Computed values

Co$_2$C (space group P$\bar{3}$1m, #162) by GGA-PBEsol → conventional cell volume 78.92 Å³, number of atoms in the cell 9, volume per atom 8.768 Å³